Computed values

formula & symmetry & theory & result \\
\hline
Ni3RuTi4Si4 & Pm, #6 & DFT-PBEsol & conventional cell volume (12 atoms) 158.0 Å³ \\
InMg6Ba2 & C2/m, #12 & r²SCAN+D3(BJ) & conventional cell volume 533.9 Å³; number of formula units Z 2 \\
C7H5P & Pc & HSE06+D3 & conventional cell volume (26 atoms) 324.9 Å³; volume per atom 12.50 Å³ \\
ZnCdBe2Te4 & Cm, #8 & PET-OMat-S (machine-learned potential) & conventional cell volume (16 atoms) 437.9 Å³ \\
AuScBa & P4/nmm, #129 & r²SCAN+D3(BJ)-ATM & conventional cell volume 177.7 Å³; number of atoms in the cell 6 \\
Ta2ZrC3 & I4/mmm, #139 & DFT-r2SCAN & conventional cell volume (12 atoms) 140.5 Å³; volume per atom 11.71 Å³ \\
GaFe2N3 & Imm2, #44 & PET-OMat-S (machine-learned potential) & conventional cell volume 124.4 Å³; number of atoms in the cell 12; volume per atom 10.36 Å³ \\
Bi3Rh & Pnma, #62 & DFT-r2SCAN & conventional cell volume (16 atoms) 411.8 Å³; volume per atom 25.74 Å³ \\
TiRu3 & Pm-3m & DFT-r2SCAN & conventional cell volume (4 atoms) 55.97 Å³; volume per atom 13.99 Å³ \\
Ga3CuBa2 & Pmm2, #25 & DFT-r2SCAN & conventional cell volume 166.9 Å³; number of formula units Z 1; volume per atom 27.81 Å³ \\
Co2F7 & P-1, #2 & r²SCAN+U & conventional cell volume 213.1 Å³; number of formula units Z 2 \\
Sc2Ba3S6 & I4/mmm, #139 & DFT-r2SCAN & conventional cell volume 611.2 Å³; number of formula units Z 2 \\
Ba4AsS3 & Pm-3m, #221 & rMS-RPBEl & conventional cell volume 279.9 Å³; number of formula units Z 1; volume per atom 34.99 Å³ \\
La2Si2O7 & C2/m, #12 & MACE-MPA-0 (machine-learned potential) & conventional cell volume 329.2 Å³; number of atoms in the cell 22; volume per atom 14.96 Å³ \\
CsCl-type HgCa & Pm-3m, #221 & HSE12s+SOC & conventional cell volume 54.47 Å³; number of atoms in the cell 2 \\
KCs3H4O4 & P1, #1 & DFT-PBEsol & conventional cell volume 200.2 Å³; number of atoms in the cell 12 \\
SbNbO4 & P21/c & SevenNet-l3i5+D3(BJ) (machine-learned potential) & conventional cell volume 333.3 Å³; number of formula units Z 4 \\
ordered W0.25Mo0.75Ru3 & Pmm2, #25 & PET-OMat-S (machine-learned potential) & conventional cell volume (16 atoms) 228.2 Å³ \\
CuPdSr2H6 & Fm-3m, #225 & DFT-r2SCAN & conventional cell volume 433.2 Å³; number of formula units Z 4 \\
body-centered cubic Nb & - & TM & conventional cell volume 35.67 Å³; number of atoms in the cell 2 \\
Nd4O4Se3 & Amm2 & DFT-r2SCAN & conventional cell volume 442.0 Å³; number of atoms in the cell 22 \\
Zn2Hg2BeTe5 & R3m, #160 & DFT-PBE & conventional cell volume (hexagonal axes, 30 atoms) 930.3 Å³ \\
BeTe & P-3m1, #164 & rev-vdW-DF2 & conventional cell volume (Z = 2) 93.49 Å³ \\
Ni4Ti2ZrHfGe4 & Pm, #6 & DFT-PBEsol & conventional cell volume (12 atoms) 185.6 Å³ \\